First-principles data

HfRuV2S8 (P2/m); DFT-LDA; cell volume: 198.0 Å³; number of formula units Z: 1; volume per atom: 16.50 Å³
Rh2CuSi (Fm-3m); PET-OMAD-S (machine-learned potential); cell volume: 197.2 Å³; number of atoms in the cell: 16; volume per atom: 12.33 Å³
Ce2Be17 (R-3m); r²SCAN; cell volume (hexagonal axes): 603.1 Å³; number of formula units Z: 3
Ca3W2N6 (I4/mmm); r²SCAN; cell volume: 297.0 Å³; number of atoms in the cell: 22
PbHg10Ge4Te20 (I-4); r²SCAN+rVV10; cell volume: 2317 Å³; number of formula units Z: 2; volume per atom: 33.10 Å³
Hg3SeTe2 (P3m1); GGA-PBE; cell volume: 208.3 Å³; number of formula units Z: 1; volume per atom: 34.72 Å³
Fr2LuAgBr6 (Fm-3m); OFR2; cell volume (Z = 4): 1347 Å³
AgPd3Zn4 (R-3m); GGA-PBE; cell volume (hexagonal axes): 361.7 Å³; number of formula units Z: 3; volume per atom: 15.07 Å³
Nb2MoCo (Fm-3m); r²SCAN; cell volume: 251.3 Å³; number of atoms in the cell: 16
IrGa2 (Immm); MS-B86bl; cell volume: 101.6 Å³; number of formula units Z: 2
SrNi2Sn2 (P4/nmm); r²SCAN; cell volume (10 atoms): 207.2 Å³
NiSbAs (Pmn2_1); r²SCAN; cell volume: 111.8 Å³; number of atoms in the cell: 6
VSi (P213); r²SCAN; cell volume: 104.6 Å³; number of formula units Z: 4
Sc3Ni20B6 (Fm-3m); r²SCAN; cell volume (Z = 4): 1172 Å³
Mg2Zn4TeSSe4 (C2/m); PET-MAD-S 1.6 (machine-learned potential); cell volume (Z = 2): 476.8 Å³
layered LiRhO2; GGA-PBEsol; cell volume (hexagonal axes): 111.7 Å³; number of atoms in the cell: 12; volume per atom: 9.308 Å³
KRhO2 (P6_3/mmc); GGA-PBEsol; cell volume: 99.79 Å³; number of atoms in the cell: 8
Ag4NiTe4 (P-1); r²SCAN+rVV10; cell volume (Z = 8): 1637 Å³; volume per atom: 22.74 Å³
ordered Ga0.5Al0.5Sb (P3m1); DFT-LDA; cell volume: 336.0 Å³; number of atoms in the cell: 12
α-MgSO4; r²SCAN; cell volume (24 atoms): 274.0 Å³; volume per atom: 11.42 Å³
HgSb2S4 (C2/m); r²SCAN+rVV10; cell volume: 395.6 Å³; number of formula units Z: 2
CdInAlSiP4 (Pc); HSEsol; cell volume (16 atoms): 346.1 Å³; volume per atom: 21.63 Å³
Nb3B2 (P4/mbm); HSE; cell volume (10 atoms): 125.4 Å³
CdZn2S3 (I-4m2); Stillinger-Weber (force field); cell volume: 256.2 Å³; number of formula units Z: 2